Computed values

## ScAu (#63)
r²SCAN results
states at Fermi level with spin-orbit coupling: 0.76 per eV per atom

## Y3RhPt (P21/c)
r²SCAN results
states at Fermi level with spin-orbit coupling: 0.69 per eV per atom
cohesive energy with spin-orbit coupling: 5.45 eV/atom

## Pd7Ge2Te (I4/mmm)
r²SCAN results
states at Fermi level with spin-orbit coupling: 0.34 per eV per atom

## TiTaPd6 (P4/mmm)
r²SCAN results
states at Fermi level with spin-orbit coupling: 0.75 per eV per atom

## Y2AuIn (Amm2)
r²SCAN results
states at Fermi level with spin-orbit coupling: 0.63 per eV per atom

## Sc2SbSe (#166)
r²SCAN results
states at Fermi level with spin-orbit coupling: 0.49 per eV per atom

## V2Pd9Sn (#123)
r²SCAN results
states at Fermi level with spin-orbit coupling: 0.40 per eV per atom

## Ti5ZnBi3 (#193)
r²SCAN results
states at Fermi level with spin-orbit coupling: 0.51 per eV per atom

## Sc5Au4Sn (#123)
r²SCAN results
states at Fermi level with spin-orbit coupling: 0.68 per eV per atom

## Sr2Au6Si (#225)
r²SCAN results
states at Fermi level with spin-orbit coupling: 0.35 per eV per atom

## Sr4Bi2N (#65)
r2SCAN+rVV10 results
states at Fermi level with spin-orbit coupling: 0.50 per eV per atom

## Li2Mg2PdAuGa2 (P-4m2)
r²SCAN results
states at Fermi level with spin-orbit coupling: 0.27 per eV per atom

## Sc3Hg4Cd (#166)
r²SCAN results
states at Fermi level with spin-orbit coupling: 0.53 per eV per atom

## YScOsO6 (P-31c)
r²SCAN results
states at Fermi level with spin-orbit coupling: 0.45 per eV per atom
cohesive energy with spin-orbit coupling: 6.28 eV/atom

## In2Ga5Sn2 (C2/m)
r²SCAN results
states at Fermi level with spin-orbit coupling: 0.39 per eV per atom

## CuTaNbS4 (P3m1)
r2SCAN+rVV10 results
states at Fermi level with spin-orbit coupling: 0.32 per eV per atom
cohesive energy with spin-orbit coupling: 5.51 eV/atom

## Ta4Ru5Rh (#12)
r²SCAN results
states at Fermi level with spin-orbit coupling: 0.43 per eV per atom
cohesive energy with spin-orbit coupling: 7.03 eV/atom

## MoFe2Pt3 (#123)
r²SCAN results
states at Fermi level with spin-orbit coupling: 0.54 per eV per atom

## Tl2Cu3CrF12 (C2/m)
r2SCAN+U results
states at Fermi level with spin-orbit coupling: 0.10 per eV per atom

## Ca4AuBiO (#107)
r2SCAN+rVV10 results
states at Fermi level with spin-orbit coupling: 0.30 per eV per atom

## Y6Ge2Te3Se (#12)
r2SCAN+rVV10 results
states at Fermi level with spin-orbit coupling: 0.33 per eV per atom

## Pd2AgBi (Fm-3m)
r²SCAN results
states at Fermi level with spin-orbit coupling: 0.36 per eV per atom

## La7Sn3 (#12)
r²SCAN results
states at Fermi level with spin-orbit coupling: 1.05 per eV per atom

## HfZrBi4 (#10)
r2SCAN+rVV10 results
states at Fermi level with spin-orbit coupling: 0.38 per eV per atom

## TiCrPt6 (#123)
r²SCAN results
states at Fermi level with spin-orbit coupling: 0.86 per eV per atom
cohesive energy with spin-orbit coupling: 5.50 eV/atom

## Ca8Au2N3 (C2/m)
r²SCAN results
states at Fermi level with spin-orbit coupling: 0.31 per eV per atom

## CaPdAu6 (#123)
r²SCAN results
states at Fermi level with spin-orbit coupling: 0.36 per eV per atom

## Ti4Nb3Bi (#123)
r²SCAN results
states at Fermi level with spin-orbit coupling: 0.74 per eV per atom

## Sr8PtAu2 (#12)
r²SCAN results
states at Fermi level with spin-orbit coupling: 0.64 per eV per atom

## NiPt2Sn4 (#12)
r²SCAN results
states at Fermi level with spin-orbit coupling: 0.44 per eV per atom

## La2ScNiRh2Sn3 (#38)
r²SCAN results
states at Fermi level with spin-orbit coupling: 0.58 per eV per atom

## monoclinic bismuth manganese trioxide (#15)
r²SCAN results
states at Fermi level with spin-orbit coupling: 0.04 per eV per atom